Calculated properties

- InNbSeS (space group P3m1): r²SCAN real part of the relative permittivity at 633 nm 4.0, imaginary part of the dielectric function at 633 nm 11
- monoclinic In2Li2Se6Si (space group Cc): r2SCAN+rVV10 m_e* 0.35 m0
- hexagonal BSi2Ti6 (space group P-62m): r²SCAN root-mean-square Fermi speed ⟨v_F²⟩^(1/2) 3.18 10⁵ m/s, a-axis plasma energy ħω_p 1.86 eV, b-axis plasma energy ħω_p 1.86 eV, plasma frequency for light polarized along c 4.46 eV
- orthorhombic Cd2HgTe3 (space group Cmc2_1): PBEsol θ_D from the mean sound velocity 149.6 K
- monoclinic CLa3Te (space group P2_1/m): r2SCAN+rVV10 calculated band gap including spin-orbit coupling 0.00 eV
- hexagonal InPdSm (space group P-62m): r2SCAN, with independent particles k_film(248 nm) 2.27, refractive index n of the film at 248 nm 1.48
- monoclinic CrNaSe4Sn (space group Pm): r2SCAN+rVV10 E above hull 8 meV per atom, energy of cohesion 3.55 eV per atom, density ρ 4.85 g/cm3, formation energy per atom including spin-orbit coupling -0.815 eV per atom
- AuCd-type IrMo: r²SCAN ħω_p (intraband, unscreened) 6.99 eV, lowest of the three principal unscreened plasma energies 6.57 eV, α_s (opaque sample) 38 %, light transmittance τ_v of a 10 nm layer 12 %, hyperbolic window width 0.00 eV, mean interband ε″ (800–2500 nm) 25
- rhombohedral ordered CuTe0.5S0.5 (space group R3m): r²SCAN average QTAIM charge of Cu 0.44 e, average QTAIM charge of Te -0.13 e, average QTAIM charge of S -0.74 e
- monoclinic CaO6Sr5 (space group C2/m), at 600 K: r²SCAN a-axis lattice thermal conductivity of a single 100 nm grain 2.3 W/(m·K), intragrain lattice thermal conductivity along b for a grain size of 100 nm 2.3 W/(m·K), lattice thermal conductivity κ_L of an individual 100 nm crystallite along the c axis 2.3 W/(m·K)
- Ti4Ga2CN (space group P-3m1): PET-MAD-S 1.6 (machine-learned potential) formation energy per atom -1.12 eV per atom
- HfNb2O7 (space group Pa-3), at 6 GPa: rSCAN calculated band gap E_g 4.62 eV
- rhombohedral ordered InSe0.5S0.5 (space group R3m): r2SCAN with spin–orbit coupling (remark: The undoped crystal's own electrons and holes change the coefficient by 10 μV/K or more up to 10¹⁸ per cm³ at 300 K, up to 10¹⁹ at 600 K and up to 10²⁰ at 900 K, and the second set's often at heavier doping and lower temperature too. Those values, of which some even have their sign reversed, hang on the gap, and on giving electrons and holes the same relaxation time. r2SCAN usually makes a gap too narrow. HSE06 gives these bands a gap of 0.49 eV) Seebeck coefficient along a at zero doping and T = 300 K -452 μV/K, Seebeck coefficient along a at zero doping and T = 600 K -290 μV/K, Seebeck coefficient along a at zero doping and T = 900 K -233 μV/K, intrinsic Seebeck coefficient along the c axis at 300 K 311 μV/K, intrinsic Seebeck coefficient along the c axis at 600 K 177 μV/K, intrinsic Seebeck coefficient along the c axis at 900 K 110 μV/K
- cubic Ir2Pu (space group Fd-3m): PBEsol electron-phonon resistivity at 300 K 140.0 μΩ-cm
- trigonal Ag2CrFS2 (space group P-3m1): r2SCAN shifted to the HSE06 gap calculated blueshift of the absorption onset from the bandgap 0.47 eV, direct absorption edge (α = 10 μm⁻¹) 2.20 eV, direct contribution to the absorption coefficient at 589 nm 5.3 per μm, ideal PCE at 0.5 μm absorber thickness (direct transitions only) 18.9 %
- BeTe(110)–PtSi interface: r2SCAN with HSE06 band edges (remark: this method failed a lab check: a barrier's change between two contacts on one III–V crystal; this method failed a lab check: a barrier's change between two nitrides or other such compounds on Si or Ge) n-type Schottky barrier 1.72 eV, p-type Schottky barrier 0.685 eV